Calculated properties

r²SCAN run on SrGe2P2 (R-3m), uniaxial strain ε = +1.5% along [0001] finished: calculated band gap = 0.0 eV